Calculated properties

ZrOS (P213), Zr vacancy, in the growth that favours it most / r2SCAN with HSE06 band edges / formation energy with Fermi level at valence band top (charge +2): 2.06 eV / formation energy with Fermi level at valence band top (charge +1): 4.02 eV / formation energy with Fermi level at valence band top (charge 0): 5.12 eV / formation energy with Fermi level at valence band top (charge -2): 8.78 eV / formation energy with Fermi level at valence band top (charge -3): 9.89 eV / formation energy with Fermi level at valence band top (charge -4): 11.62 eV